First-principles data

LaCuGa6 (P4/mmm) by r2SCAN meta-GGA -> phonon-limited in-plane resistivity ρab at room temperature 15.45 micro-ohm cm, c-axis electron-phonon resistivity at room temperature 30.79 micro-ohm cm, electron-phonon coupling parameter 0.341, electron mean free path (EMFP) at room temperature 12.48 nm
Nb8Au (I4/mmm) by r2SCAN meta-GGA -> heat of formation -0.1 eV/atom
Ca2Sc2O5 (130) surface (Cmcm) by r2SCAN meta-GGA -> surface energy γ 1.1 J/m²
Fr2KGdAt6 (Fm-3m) by r2SCAN+rVV10 -> hull distance 45 meV atom⁻¹, density 5.91 g cm⁻³, energy of formation including the spin-orbit interaction -1.301 eV/atom